Simulation summary

| compound | symmetry | case | method | remark | grain-interior phonon thermal conductivity parallel to a at 100 nm grain size [W/m·K] | lattice contribution to the thermal conductivity along b within one grain of size 100 nm [W/m·K] | phonon thermal conductivity in the c direction inside one 100 nm grain [W/m·K] |
|---|---|---|---|---|---|---|---|
| orthorhombic SrZn₂O₃ | Immm, no. 71 | absolute temperature 300 K | r²SCAN | - | 3.8 | 3.7 | 2.8 |
| rhombohedral ZnMnF₆ | R3̄, no. 148 | absolute temperature 600 K | r2SCAN+U | - | 2.2 | 2.2 | 2.8 |
| rhombohedral ordered Sr₀.₃₇₅Ca₀.₆₂₅Te | R3̄m, no. 166 | absolute temperature 600 K | r2SCAN+rVV10 | - | 2.1 | 2.1 | 2.2 |
| LaScTe3 | Pnma | at 300 K | r2SCAN+rVV10 | - | 1.1 | 0.92 | 0.76 |
| monoclinic CuMg₂O₃ | C2/m, no. 12 | absolute temperature 600 K | r²SCAN | - | 5.5 | 5.8 | 5.3 |
| orthorhombic zinc orthostannate (Zn₂SnO₄) | Cmmm, no. 65 | absolute temperature 300 K | r²SCAN | - | 8.0 | 5.5 | 11 |
| tetragonal praseodymium oxybromide (PrOBr) | P4/nmm, no. 129 | absolute temperature 300 K | r2SCAN+rVV10 | - | 6.2 | 6.2 | 1.7 |
| orthorhombic indium arsenate (InAsO₄) | Pnma, no. 62 | absolute temperature 600 K | r²SCAN | - | 2.1 | 2.2 | 1.8 |
| monoclinic K₂SrCeSe₄ | P2/m, no. 10 | absolute temperature 300 K | r2SCAN+rVV10 | - | 2.6 | 3.6 | 1.6 |
| tetragonal Ba₂HfO₄ | I4/mmm, no. 139 | absolute temperature 600 K | r²SCAN | - | 2.1 | 2.1 | 1.5 |
| rhombohedral GAB (GdAl₃(BO₃)₄) | R32, no. 155 | absolute temperature 300 K | r²SCAN | - | 7.9 | 7.9 | 7.6 |
| UB4O8 | C2/c | at 600 K | r2SCAN+U | - | 4.1 | 5.7 | 5.5 |
| tetragonal ZnBeSi₂N₄ | I4̄, no. 82 | absolute temperature 300 K | r²SCAN | - | 19 | 19 | 20 |
| orthorhombic CoCrSe₂ | Pmm2, no. 25 | absolute temperature 300 K | r2SCAN+rVV10 | metallic, and in good metals electrons carry most of the heat; the lattice part leaves out scattering by electrons, so may be too high | 7.1 | 7.3 | 0.88 |
| rhombohedral Zn₃ScGaO₆ | R3m, no. 160 | absolute temperature 600 K | r²SCAN | - | 7.7 | 7.7 | 2.8 |
| Ca2BiAlO6 | P21/c | at 300 K | r²SCAN | - | 3.2 | 3.3 | 3.2 |